Computed values

We ran r²SCAN on YMg$_2$Pt$_2$ (space group I4/mmm, tetragonal) and found that its mean atoms-in-molecules (AIM) basin volume for Y is 15.9 Å^3, its mean atoms-in-molecules (AIM) basin volume for Mg is 6.2 Å^3 and its mean atoms-in-molecules (AIM) basin volume for Pt is 35.5 Å^3.
We ran r²SCAN on Ba$_2$Ca$_3$Al$_5$Sn (space group P$\bar{6}$m2, hexagonal) and found that its DOS at E$_F$ is 0.26 per eV per atom.
We ran an optimally tuned hybrid with spin-orbit coupling on RbPO$_3$ (space group P2$_1$/c, monoclinic) and found that its calculated E$_{gap}$ is 9.46 eV.
We ran rev-vdW-DF2 on Ga3SeS2 (space group P-1) (remark: doubtful: it includes the strain energy of another functional's geometry) and found that its energy of mixing ΔE$_{mix}$ (reference states: GaS and GaSe, both in space group R$\bar{3}$m) is 2.270 meV/atom.
When Nb$_3$Se$_4$S$_2$ (space group P3m1, trigonal) is calculated with r2SCAN+rVV10, the net magnetization is 0.15 T and the Fermi-level spin polarization is -57 %.
We ran HSE06+D3(BJ) on the neutral point defect V$_{\mathrm{Se}}$ (site 3 of 3) in Hf$_2$TaS$_3$Se$_3$ (space group P3m1, trigonal) (36-atom cell) and found that its mean density of states in a window of roughly ±0.4 eV centred on E$_F$ is 0.276 states/eV per atom.
When RhSi (space group Pnma) is calculated with r²SCAN, the Rh root mean square displacement (1D RMSD) at 0 K is 0.033 angstrom and the Si root mean square displacement (1D RMSD) at 0 K is 0.045 angstrom.
When TiO2-terminated SrTiO$_3$(001) covered by Ir(111) is calculated with r2SCAN+rVV10 (remark: this method failed a lab check: a work of adhesion's change between two substrates), the W$_{sep}$ is 1.52 J m⁻², the work of adhesion (capped at twice the metal surface energy) is 1.52 J m⁻² and the Young's contact angle is 118 °.
We ran r2SCAN+U+rVV10 on WOI$_3$ (space group P4$_2$/mnm, tetragonal) and found that its density of states effective mass for electrons is 7.0 m0, its N$_C$ (300 K) is 4.6e+20 per cm³, its spacing of the two lowest conduction bands in the spin channel of the CBM is 0.00 eV, its hole effective mass m$_h$* is 0.93 m0, its hole density-of-states effective mass is 2.9 m0 and its 300 K effective density of valence-band states N$_V$ is 1.2e+20 per cm³.
We ran r2SCAN+rVV10 on CsPrCdSe3 (space group Cmcm) (remark: 4f levels left out) and found that its calculated min. direct gap is 2.47 eV.
We ran r²SCAN on Y$_3$ScO$_6$ (space group R$\bar{3}$, rhombohedral) (-1% uniaxial strain along [11-20]) and found that its calculated E$_{gap}$ is 5.18 eV.
We ran r2SCAN+U on LiCaCrF$_6$ (space group P$\bar{3}$1c, trigonal) (at 300 K) and found that its lattice thermal conductivity (κ$_l$) along [100] is 4.0 W/(m K), its lattice contribution to the b-axis thermal conductivity is 4.0 W/(m K) and its lattice part of the thermal conductivity along c is 4.2 W/(m K).
We ran r2SCAN+rVV10 on ErPdSb (space group F-43m) (remark: 4f moments left out) and found that its magnetic moment per atom is 0.00 μB per atom.
When Co$_2$TiSn (space group P6$_3$/mmc, hexagonal) is calculated with r2SCAN+SOC, the orbital moment μ$_L$ of Co for spins parallel to the c axis is 0.030 Bohr magnetons, the orbital moment per Co atom (M ∥ a) is 0.042 Bohr magnetons and the orbital moment per Ti atom (M ∥ a) is -0.003 Bohr magnetons.
When Ho$_3$Ir (space group Pnma, orthorhombic) is calculated with r²SCAN, the reflectance at a wavelength of 450 nm is 45 %, the reflectance at a wavelength of 550 nm is 48 %, the reflectance at a wavelength of 633 nm is 52 % and the reflectance at a wavelength of 650 nm is 53 %.
When Tl2MgHfO6 (space group R3) is calculated with r2SCAN shifted to the HSE06 gap, the calculated E$_{onset}$ − E$_g$ is 0.34 eV, the direct absorption onset at α = 10 μm⁻¹ is 3.20 eV, the α$_{dir}$(589 nm) is 0.00 per μm and the ideal PCE at 0.5 μm absorber thickness (direct transitions only) is 10.5 %.